Calculated properties

1. CuYCaTe₃ in Cmcm: r²SCAN+rVV10 occupied Te 5p band center relative to the valence band maximum -2.81 eV
2. BiNa₂Cs in Pmmn, 3 GPa: HSE06 (remark: doubtful: the result may have an error that comes from the set-up or the analysis) frequency of the lowest Γ-point optical mode (negative values denote imaginary frequencies) 39.43 cm⁻¹
3. TlAlPo2 in I4/mcm: r²SCAN+rVV10 theoretical spin-orbit-corrected direct band-gap energy 0.27 eV
4. NiZr₃ in Cmcm: r2SCAN interband part of Im ε(ω) at a photon energy of 0.5 eV 78, interband part of Im ε(ω) at a photon energy of 0.75 eV 59, interband part of Im ε(ω) at a photon energy of 1 eV 50, interband part of Im ε(ω) at a photon energy of 1.25 eV 43, interband part of Im ε(ω) at a photon energy of 1.5 eV 37, interband part of Im ε(ω) at a photon energy of 2 eV 24